Computed values

According to r2SCAN+U, Ba₂Co₂F₁₁ [#145] has an absolute difference between majority- and minority-spin VBM energies of 0.15 eV and a conduction band edge splitting ΔEc between spin channels of 0.38 eV.

According to r²SCAN, Pd₂Pt₃Ga₂ [#12] has an unscreened free-carrier plasma energy ħω_p of 4.89 eV, a smallest eigenvalue of the unscreened plasma frequency tensor of 4.46 eV, a negative of the ratio of the real to the imaginary part of the permittivity at 633 nm of 0.30, an absorptance averaged over the solar spectrum in the opaque limit of 37 %, a visible transmittance T_vis at a film thickness of 10 nm of 24 % and a width of the photon-energy range with hyperbolic dispersion of 0.00 eV.

At the r2SCAN+rVV10 level, ordered CdTe₀.₈S₀.₂ [#160] shows a phonon cutoff frequency of 281 cm^-1, a highest zone-centre LO frequency of 281 cm^-1, a first moment of the normalized phonon density of states of 112 cm^-1, a ΘD from the first moment of the phonon DOS of 215 K, a width of the largest phonon bandgap of 33 cm^-1 and a vibrational zero-point energy of 20.9 meV per atom.

According to r2SCAN + spin-orbit coupling, C₁₄H₂₆CdN₂O₁₂ [#2] has a SOC-induced valence-band spin splitting of 0.00 meV, a spin-splitting parameter α of the valence band of 0.00 eV Å, a spin-splitting energy ΔE (CB) of 0.00 meV and a spin-splitting coefficient αCB of 0.00 eV Å.